Simulation summary

Calculations on a substitutional erbium impurity at the bismuth site in Bi₂O₃ (P4̄2₁c) (under the most favorable growth conditions for the defect) with r²SCAN with HSE06 band edges (remark: further charges may be stable) yield a defect formation energy at the valence band maximum (q = 0) of 0.84 eV.
With r²SCAN with HSE06 band edges, we obtain for a substitutional aluminum impurity at the tin site in SrSnO₃ (Imma) (under the most favorable growth conditions for the defect) (remark: further charges may be stable; The perfect crystal gains by a distortion that a defect or a carrier set off in another calculation, so it is probably unstable at 0 K, and these numbers are for the undistorted form) a defect formation energy at the valence band maximum (q = -1) of 2.65 eV.
With r²SCAN with HSE06 band edges, we obtain for a uranium interstitial in UO₂Cl₂ (Pnma) (in equilibrium with the competing phases the host would decompose into) (remark: further charges may be stable) a defect formation energy at the valence band maximum (q = +4) of -3.12 eV.
Calculations on an oxygen interstitial in GaAlO₃ (Pna2₁) (under the most favorable growth conditions for the defect) with r²SCAN with HSE06 band edges (remark: further charges may be stable) yield a defect formation energy at the valence band maximum (q = 0) of 3.42 eV, a defect formation energy at the valence band maximum (q = -1) of 7.42 eV and a defect formation energy at the valence band maximum (q = -2) of 10.27 eV.
With r²SCAN with HSE06 band edges, we obtain for a missing zinc atom in KZn₂(BO₃)Cl₂ (R32) (under the most favorable growth conditions for the defect) (remark: further charges may be stable) a defect formation energy at the valence band maximum (q = 0) of 4.09 eV, a defect formation energy at the valence band maximum (q = -1) of 5.50 eV and a defect formation energy at the valence band maximum (q = -2) of 8.19 eV.
Calculations on a substitutional promethium impurity at the magnesium site in Mg₂B₂O₅ (P1̄) (Wyckoff position 2i (0.23, 0.21, 0.35), at the chemical potential limit that most favours the defect) with r²SCAN with HSE06 band edges yield a defect formation energy at the valence band maximum (q = +1) of -2.77 eV, a defect formation energy at the valence band maximum (q = 0) of 2.71 eV, a defect formation energy at the valence band maximum (q = -1) of 8.20 eV, a defect formation energy at the valence band maximum (q = -2) of 14.77 eV and a defect formation energy at the valence band maximum (q = -3) of 21.07 eV.
Calculations on Se vacancy in Bi2Ge2Se5 (P-3m1) (site 2d at 1/3 2/3 0.41, in the growth that favours it most) with r²SCAN+rVV10 with HSE06 band edges (remark: further charges may be stable; By its imaginary polar vibration the perfect crystal would distort at 0 K, and these numbers are for the undistorted form) yield a defect formation energy at the valence band maximum (q = +2) of 0.07 eV, a defect formation energy at the valence band maximum (q = +1) of 0.58 eV and a defect formation energy at the valence band maximum (q = 0) of 1.12 eV.
Calculations on an oxygen interstitial in Ta₂O₃(TeO₃)₂ (P2₁/c) (under the most favorable growth conditions for the defect) with r²SCAN with HSE06 band edges (remark: further charges may be stable) yield a defect formation energy at the valence band maximum (q = 0) of 2.83 eV and a defect formation energy at the valence band maximum (q = -2) of 6.77 eV.
Calculations on lithium in an interstitial position in kappa-Al₂O₃ (under the most favorable growth conditions for the defect) with r²SCAN with HSE06 band edges yield a defect formation energy at the valence band maximum (q = +1) of -2.96 eV, a defect formation energy at the valence band maximum (q = 0) of 4.00 eV and a defect formation energy at the valence band maximum (q = -1) of 11.38 eV.
Calculations on a substitutional zirconium impurity at the yttrium site in Y₄Hf₃O₁₂ (P1̄) (Wyckoff position 2i (0.11, 0.13, 0.4), at the chemical potential limit that most favours the defect) with r²SCAN with HSE06 band edges (remark: further charges may be stable) yield a defect formation energy at the valence band maximum (q = +1) of -4.15 eV and a defect formation energy at the valence band maximum (q = 0) of 1.07 eV.
Calculations on hydrogen in an interstitial position in AuCl (I4₁/amd) (under the most favorable growth conditions for the defect) with r²SCAN+rVV10 with HSE06 band edges yield a defect formation energy at the valence band maximum (q = +1) of 0.99 eV, a defect formation energy at the valence band maximum (q = 0) of 1.83 eV and a defect formation energy at the valence band maximum (q = -1) of 2.78 eV.
With r²SCAN with HSE06 band edges, we obtain for a substitutional chlorine impurity at the oxygen site in macedonite (PbTiO₃) (Wyckoff position 1b at (0.5, 0.5, 0.84), most favourable chemical potential limit for the defect) (remark: further charges may be stable) a defect formation energy at the valence band maximum (q = +1) of -0.27 eV and a defect formation energy at the valence band maximum (q = 0) of 2.33 eV.